DFT results

According to r2SCAN, FeAlO4 (iron aluminum oxide) [P21/c, #14] has a rigidity modulus of 128 GPa and an elastic modulus (E) of 322 GPa.
According to HSE06, the nitrogen–vacancy complex (N(O)–V(Al)) in α-Al2O3 [R-3c, #167] (remark: N_O–v_Al(-4) may not be converged; N_O–v_Al can rearrange into a lower defect; shallow levels aren't counted) has a minimum stable defect charge q of -4 e.
At the LDA+U level, the (100) facet of CdNiF4 (cadmium nickel fluoride) [Cmmm, #65] (film thickness 10.4 Å) shows an E_vac − E_CBM of 5.88 eV.
At the r2SCAN level, NaTbS2 [R-3m] (at 300 K) shows a median phonon group velocity (heat-carrying modes, κ_max direction) of 1.7 km s⁻¹ and a median relaxation time τ of the heat carriers in the direction of maximum thermal conductivity of 7.9 ps.
According to HSE06, BCdGaO4 [I-4, #82] has a calculated smallest valence-to-conduction band separation at the same k-point of 4.61 eV and a calculated electronic band gap Eg with SOC included of 4.28 eV.
According to r2SCAN, CdGa2SeS3 [P1] has a conduction-band effective mass of 0.23 m_e.
At the r²SCAN+rVV10 level, Rb2BiInTe4 (rubidium bismuth indium telluride) [I-42m, #121] shows an effective mass of holes in the a–b plane of 1.1 m_e and a c-axis hole mass mh,c of 0.26 m_e.
At the r²SCAN+rVV10 level, an Y2C3(100) [I-43d]/Cu2ZnGeTe4(001) [I-4] junction shows a shortest nearest-neighbor distance across the interface of 2.05 Å and a potential step due to the interface dipole of -2.27 eV.
At the LDA level, RbTlZn2As2 [P-3m1] shows a calculated band-gap energy of 0.25 eV.
At the r2SCAN level, BaCaN4 [C2] shows a rigidity modulus of 27.6 GPa, an elastic modulus (E) of 71.1 GPa, a Poisson's ratio of 0.29, a crystal density of 4.13 g cm⁻³, a K of 54.8 GPa and a universal anisotropic index of 1.2.
At the r2SCAN level, the Y-Au-In compound Y3Au2In3 [P-62m, #189] shows a volume-normalised absorption cross-section of a small spherical particle in water over 400–700 nm of 19 μm²/μm³ and a volume-normalised absorption cross-section of a small spherical particle in water over 700–1350 nm of 3.8 μm²/μm³.
According to r2SCAN, LiAlCl4 [P21/c] has a 44 component of the elastic stiffness tensor in Voigt notation of 6.2 GPa, a 55 component of the elastic stiffness tensor in Voigt notation of 7.7 GPa, a 66 component of the elastic stiffness tensor in Voigt notation of 5.3 GPa, a 15 component of the elastic stiffness tensor in Voigt notation of 1.8 GPa, a 25 component of the elastic stiffness tensor in Voigt notation of -0.8 GPa and a 35 component of the elastic stiffness tensor in Voigt notation of -0.2 GPa.
According to r²SCAN+rVV10, Rb6MnS4 [P63mc] has an E above hull of 0.0 meV per atom, a cohesive energy (E_coh) of 3.18 eV/atom and a crystal density of 3.25 g cm⁻³.
At the r2SCAN level, the (10-12) facet of MgHf3N4 (magnesium hafnium nitride) [P63/mmc, #194] shows a γ_surf of 1.99 J m-2.
According to rev-vdW-DF2, As2Ga2S3Te3 [R3m, #160] (-0.5% (0001) biaxial strain) has a strain energy of 0.403 meV per atom and a mean biaxial stress (tension positive) of -0.562 GPa.
According to r2SCAN, F2NNaO4S2 [P21/c, #14] has a N quadrupolar coupling magnitude of 4.54 MHz and a highest N NQR frequency of 4.11 MHz.
According to r2SCAN, RaFe2S3 (radium iron sulfide) [Amm2, #38] has a first-neighbor distance r(Fe–S) of 2.27 Å and a first-neighbor distance r(Ra–S) of 3.38 Å.
According to HSE06, the Cr-Mo-Sn compound Cr3Mo3Sn2 [R-3, #148] has a near-Fermi-level density of states (DOS, window half-width ≈ 0.4 eV) of 0.546 states/eV per atom.
According to r2SCAN, the V-Co compound V3Co [Pm-3n, #223] has a mean atomic volume of 12.3 A^3/atom.
At the r²SCAN+D3(BJ) level, C22H18O2 [P-1] (at 1 GPa) (remark: without LO-TO splitting) shows a highest Γ-point phonon frequency of 3242 cm⁻¹.
At the r2SCAN level, the Hf-Nb-Mn-Al compound Hf2NbMn8Al [P3m1, #156] shows an Al quadrupolar coupling magnitude of 3.16 MHz and a highest Al NQR frequency of 0.841 MHz.
According to MS1, a magnesium-for-indium substitution (Mg(In)) in Zr2InC (zirconium indium carbide) [R-3m, #166] (1 out of 7) has a near-Fermi-level density of states (DOS, window half-width ≈ 0.4 eV) of 0.376 states/eV per atom.
According to vdW-DF3-opt2, AsBa2BiOSr2 [Imm2, #44] has a transverse wave speed cT in a polycrystalline solid of 1.995 km s⁻¹ and a θD from the mean sound velocity of 207.3 K.
At the r²SCAN with HSE06 band edges level, a phosphorus interstitial (P(i)) in BeP2Si [I-42d, #122] (remark: further charges may be stable) shows an E(+/-) - E_VBM of 1.29 eV and an E_CBM - E(+/-) of 0.59 eV.